First-principles data

* Li2HfN2 (P-3m1): PET-MAD-S 1.6 (machine-learned potential) volume of the unit cell (5 atoms) 49.29 Å³, volume per atom 9.859 Å³